Simulation summary

natisite-type Li2TiSiO5 / DFT-PBE / volume of the conventional unit cell (Z = 2) 187.7 Å³
tetragonal BaPdGe3 [I4mm, tetragonal] / DFT-PBEsol / unit cell volume (10 atoms) 211.2 Å³ / volume per atom 21.12 Å³
cubic WAg [Pm-3m, cubic] / rev-vdW-DF2 / unit cell volume 33.06 Å³ / number of atoms in the cell 2 / volume per atom 16.53 Å³
orthorhombic CsSrBr3 [Pnma, orthorhombic] / r2SCAN+rVV10+SOC / unit cell volume (Z = 4) 750.6 Å³
NbV5 [P2/m] / PBEsol+SOC / volume of the conventional unit cell (6 atoms) 82.45 Å³ / volume per atom 13.74 Å³
orthorhombic Ti4NiC2 [Cmcm, orthorhombic] / DFT-r2SCAN / cell volume V 346.1 Å³ / number of formula units Z 4
rhombohedral NaSbF6 [R-3, rhombohedral] / DFT-r2SCAN / unit cell volume (hexagonal axes) 363.8 Å³ / number of atoms in the cell 24
orthorhombic CaScInO4 [Cmc21, orthorhombic] / DFT-PBEsol / cell volume 339.6 Å³ / number of formula units Z 4 / volume per atom 12.13 Å³
HoGaO3 [P63cm] / DFT-r2SCAN / volume of the unit cell 363.3 Å³ / number of formula units Z 6
monoclinic BaLaF5 [C2/c, monoclinic] / DFT-r2SCAN / cell volume V (Z = 4) 462.6 Å³
hexagonal Cd2PbS3 [P63mc, hexagonal] / r2SCAN+rVV10 / volume of the conventional unit cell (Z = 2) 334.8 Å³ / volume per atom 27.90 Å³
rhombohedral NaBiZr2O6 [R3, rhombohedral] / DFT-PBEsol / conventional cell volume (hexagonal axes) 405.0 Å³ / number of atoms in the cell 30